{"formula": "ordered Mg0.125Zn0.875O", "sg": "P3m1", "xc": "r2SCAN shifted to the HSE06 gap", "ordinary refractive index at 589 nm": 1.96, "refractive index n in the crystallographic c direction at λ = 589 nm": 1.97}
{"formula": "Y2S3", "sg": "R-3c", "xc": "r2SCAN+rVV10 shifted to the HSE06 gap", "ordinary refractive index at 589 nm": 2.47, "refractive index n in the crystallographic c direction at λ = 589 nm": 2.43, "measured": "Y2S3 (P21/m): refractive index = 2.61 (at 589 nm, only one index listed)"}